Computed values

crystal  symmetry  theory  result
tetragonal SrAuZnGa₂  #119  PET-OMAD-S (machine-learned potential)  unit cell volume 203.1 Å³; number of atoms in the cell 10; volume per atom 20.31 Å³
trigonal Bi₂O₂S  #164  PET-OMat-S+D3(BJ) (machine-learned potential)  unit cell volume (5 atoms) 91.62 Å³
Ag2CuSn  P3m1  PBEsol  unit cell volume (Z = 1) 69.99 Å³
tetragonal Zn₄S₂SeTe  #121  MACE-MPA-0 (machine-learned potential)  unit cell volume 373.7 Å³; number of formula units Z 2; volume per atom 23.36 Å³